Within r2SCAN+D3(BJ), Ag2BC11F10 (Cm) (far pair) is found to have a minimum distance between the two boron atoms of 4.511 Å.